First-principles data

compound  space group  system  theory  result
Ga2BN2P  Imm2  -1% uniaxial strain along [001]  PET-MAD-S 1.6 (machine-learned potential)  energy relative to the unstrained cell 0.889 meV/atom; uniaxial stress, positive in tension -2.405 GPa
In2GaAl2P5  I-4m2  +2.25% [110]/[001] shear strain  DFT-PBEsol  energy relative to the unstrained cell 1.838 meV/atom; shear stress 1.177 GPa
Pb3Sn3S2Se4  P-3m1  uniaxially strained by +2.25% along [1-100], zero transverse strain  PET-OMAD-S (machine-learned potential)  energy relative to the unstrained cell 3.298 meV/atom; uniaxial stress, positive in tension 1.709 GPa
GaAl3N4  C2/m  biaxial ε∥ = -1.5%, (001) plane  DFT-PBEsol  energy relative to the unstrained cell 7.181 meV/atom; mean in-plane stress, positive in tension -8.841 GPa
TlSbTeO6  P312  (0001) in-plane biaxial strain of +2%, no out-of-plane cell relaxation  DFT-r2SCAN  energy relative to the unstrained cell 10.87 meV/atom; mean in-plane stress, positive in tension 5.025 GPa
GaGeTe  C2/m  under uniaxial strain of +2.25% in the [100] direction  r²SCAN+rVV10  energy relative to the unstrained cell 3.829 meV/atom; uniaxial stress, positive in tension 1.961 GPa
D1a WNi4  -  uniaxially strained by +2.4% along [110], zero transverse strain  PET-OMAD-S (machine-learned potential)  energy relative to the unstrained cell 6.979 meV/atom; uniaxial stress, positive in tension 8.004 GPa
montroydite (HgO)  Pnma  -1.6% biaxial strain in the (010) plane  r²SCAN+D3(BJ)  energy relative to the unstrained cell 3.889 meV/atom; mean in-plane stress, positive in tension -2.369 GPa